Computed values

[r2SCAN] In3Zr2 (P4/m): absorption of a small sphere in water (400 to 700 nm) = 12 μm²/μm³, absorption of a small sphere in water (700 to 1350 nm) = 5.1 μm²/μm³
[r2SCAN] Ni2SrSb2 (I4/mmm): absorption of a small sphere in water (400 to 700 nm) = 23 μm²/μm³, absorption of a small sphere in water (700 to 1350 nm) = 8.3 μm²/μm³
[r2SCAN] Nb2Ru3Al (Cmmm): absorption of a small sphere in water (400 to 700 nm) = 6.8 μm²/μm³, absorption of a small sphere in water (700 to 1350 nm) = 3.5 μm²/μm³
[r2SCAN] Rh3Y2La (P-3m1): absorption of a small sphere in water (400 to 700 nm) = 19 μm²/μm³, absorption of a small sphere in water (700 to 1350 nm) = 6.7 μm²/μm³